Ge-I, (P_Ge + Bi_Ge) complex
functional: DFT-r2SCAN
metastable E(2+/+) - E_VBM: 0.11 eV
metastable E(+/0) - E_VBM: 0.10 eV

anatase TiO2 (I41/amd), Mg on Ti's site next to interstitial H
functional: DFT-HSE06
remark: the host may rearrange around Mg_Ti–H_i(+1)
metastable E(+/0) - E_VBM: 1.15 eV
metastable E_CBM - E(+/0): 2.49 eV

m-HfO2, (Mg_Hf + Ca_Hf) complex
functional: DFT-r2SCAN
remark: the host may rearrange around Ca_Hf–Mg_Hf(0)
metastable E(0/−) - E_VBM: 0.47 eV

monoclinic InGaZnO4 (P2/m, no. 10), (Vac_In + Sn_In) complex, ordered alloy
functional: DFT-r2SCAN
remark: the host may rearrange around Sn_In–v_In(+1)
metastable E(+/0) - E_VBM: -0.23 eV

c-Si, (Cl_i + Bi_Si) complex
functional: DFT-HSE06
metastable E(+/0) - E_VBM: 0.47 eV
metastable E_CBM - E(+/0): 0.67 eV

2H-AlN, point defect Sn_Al
functional: PBE0
metastable E(+/0) - E_VBM: 5.09 eV
metastable E(0/−) - E_VBM: 4.72 eV

beta-Ga2O3 (C2/m), N on O's site next to S on O's site
functional: DFT-r2SCAN
remark: N_O–S_O(+5) may not be converged; the host may rearrange around N_O–S_O(+5)
metastable E(5+/4+) - E_VBM: 0.21 eV

hexagonal GaN, (C_Ga + As_N) complex
functional: DFT-r2SCAN
remark: As_N–C_Ga(+1) can rearrange into a lower defect; As_N–C_Ga can rearrange into a lower defect
metastable E(2+/+) - E_VBM: -0.32 eV

zinc blende AlAs, (Vac_As + C_As) complex
functional: DFT-HSE06
metastable E(−/2−) - E_VBM: 1.68 eV
metastable E_CBM - E(−/2−): 0.41 eV

alpha-Al2O3, (C_O + C_O) complex
functional: DFT-r2SCAN
remark: C_O–C_O(+8) may not be converged; the host may rearrange around C_O–C_O(+8); a level of C_O–C_O may be missing
metastable E(8+/7+) - E_VBM: 0.20 eV

hafnon (HfSiO4), (H_i + Vac_O) complex
functional: DFT-r2SCAN
metastable E(3+/2+) - E_VBM: 2.84 eV
metastable E(0/−) - E_VBM: 4.34 eV

periclase (MgO), (B_Mg + Al_Mg) complex
functional: DFT-r2SCAN
remark: Al_Mg–B_Mg(-3) can rearrange into a lower defect; Al_Mg–B_Mg(-3) has rearranged away from the named sites; the host may rearrange around Al_Mg–B_Mg(-3); some electrons of Al_Mg–B_Mg(-3) may be the host's own; Al_Mg–B_Mg can rearrange into a lower defect
metastable E(2−/3−) - E_VBM: 5.63 eV

quartz (SiO2) (P3221, no. 154), (Cu_i + Ga_Si) complex
functional: DFT-HSE06
remark: the host may rearrange around Ga_Si–Cu_i(-2)
metastable E(−/2−) - E_VBM: 5.90 eV
metastable E_CBM - E(−/2−): 1.88 eV

cubic Sc2O3 (Ia-3), F on O's site next to Si on Sc's site
functional: DFT-r2SCAN
metastable E(2+/+) - E_VBM: 4.05 eV
metastable E(+/0) - E_VBM: 3.81 eV
metastable E(0/−) - E_VBM: 4.46 eV
metastable E(−/2−) - E_VBM: 4.46 eV

cubic Y2O3 (Ia-3), Si on Y's site next to a vacancy of Y
functional: DFT-HSE06
remark: the host may rearrange around Si_Y–v_Y(0)
metastable E(0/−) - E_VBM: 1.92 eV
metastable E_CBM - E(0/−): 3.74 eV

ordered Hf0.5Zr0.5O2 (Pc, no. 7), (H_i + Al_Hf) complex, ordered alloy
functional: DFT-HSE06
metastable E(0/−) - E_VBM: 5.43 eV
metastable E_CBM - E(0/−): 0.15 eV
metastable E(−/2−) - E_VBM: 3.38 eV
metastable E_CBM - E(−/2−): 2.21 eV

quartz-type GeO2, (Vac_O + Si_Ge) complex
functional: DFT-HSE06
metastable E(+/0) - E_VBM: 2.70 eV
metastable E_CBM - E(+/0): 2.77 eV

4H-SiC, (Sc_Si + B_C) complex
functional: DFT-HSE06
remark: B_C–Sc_Si can rearrange into a lower defect
metastable E(2+/+) - E_VBM: 0.31 eV
metastable E_CBM - E(2+/+): 2.83 eV

h-BN (P63/mmc, no. 194), point defect Al_B
functional: PBE0
metastable E(0/−) - E_VBM: 5.58 eV

sinoite (Si2N2O), point defect Vac_Si
functional: DFT-r2SCAN
remark: v_Si can rearrange into a lower defect
metastable E(0/−) - E_VBM: 2.10 eV

zinc blende GaAs, (Sn_Ga + Se_As) complex
functional: DFT-HSE06
metastable E(2+/+) - E_VBM: 1.08 eV
metastable E_CBM - E(2+/+): 0.27 eV
metastable E(+/0) - E_VBM: 0.99 eV
metastable E_CBM - E(+/0): 0.36 eV